DFT results

Q: What does r2SCAN meta-GGA give for KLiH2S2 (P-4m2, No. 115)?
A: The cell volume is 123.4 Å³, the number of atoms in the cell is 6 and the volume per atom is 20.57 Å³.

Q: What does DFT (PBEsol) give for HfZrSnC (P-6m2, No. 187)?
A: The unit cell volume (8 atoms) is 138.2 Å³.

Task: estimate the r2SCAN meta-GGA result for Y2MgRh2 (C2/c, No. 15).
Answer: volume of the unit cell (Z = 4) 420.6 Å³

Q: What does DFT (PBEsol) give for PtP2 (platinum diphosphide) (C2/c, No. 15)?
A: The unit cell volume (Z = 4) is 197.7 Å³ and the volume per atom is 16.48 Å³.

Q: What does r2SCAN meta-GGA give for NbRhCo2Ni2 (Imm2, No. 44)?
A: The unit cell volume is 146.5 Å³, the number of formula units Z is 2 and the volume per atom is 12.21 Å³.

Task: estimate the HSEsol result for Mg3Cd8ZnTe12 (P1, No. 1).
Answer: unit cell volume (Z = 1) 795.8 Å³ and volume per atom 33.16 Å³

Task: estimate the rigid-ion Morse (force field) result for CaTiO3 (P4mm) (remark: doubtful).
Answer: unit cell volume (5 atoms) 56.98 Å³

Q: What does r2SCAN meta-GGA give for Sr2SnS4 (Ama2, No. 40)?
A: The unit cell volume is 765.5 Å³ and the number of formula units Z is 4.